CaSb₃Se₆ (space group P2₁/m, no. 11)
functional: r2SCAN+rVV10
44 component of the elastic stiffness tensor in Voigt notation: 11.5 GPa
55 component of the elastic stiffness tensor in Voigt notation: 9.0 GPa
66 component of the elastic stiffness tensor in Voigt notation: 19.2 GPa
15 component of the elastic stiffness tensor in Voigt notation: 1.3 GPa
25 component of the elastic stiffness tensor in Voigt notation: 3.2 GPa
35 component of the elastic stiffness tensor in Voigt notation: -0.3 GPa

ScPd₆Sn₂ (space group C2/m, no. 12)
functional: r2SCAN
n(Sn 5p) per atom summed over filled states: 2.8
mean energy of the filled tin 5p states measured from the Fermi level: -3.85 eV